We ran r2SCAN+rVV10 on BaCa$_{5}$Te$_{6}$ in C2/m, no. 12 (at 300 K) and found that its median free path (heat carriers) is 51 nm, its median speed (heat carriers) is 1.9 km/s and its median lifetime (heat carriers) is 23 ps.